Simulation summary

At the r2SCAN level, Sn<sub>3</sub>Mn<sub>2</sub>La<sub>9</sub> (space group No. 164) shows a unit cell volume of 424.0 Å³, a number of atoms in the cell of 14 and a volume per atom of 30.29 Å³.

At the r²SCAN+rVV10 level, GeSiS4 (space group I-4) shows a unit cell volume of 269.4 Å³ and a number of formula units Z of 2.